DFT results

Crystal	Symmetry	Method	Result
Ba2LaAl2As4	C2/m	r2SCAN+rVV10	unit cell volume (Z = 2) 495.5 Å³; volume per atom 27.53 Å³
PaOs3B	P6_3/mmc	DFT (r2SCAN)	unit-cell volume 298.6 Å³; number of formula units Z 4